When Cu2ZrGeO6 [P1] is calculated with r2SCAN meta-GGA, the largest atomic moment is 0.67 μB, the magnetisation is 0.00 T and the lead of parallel spins over the best other order is -10 meV per magnetic atom.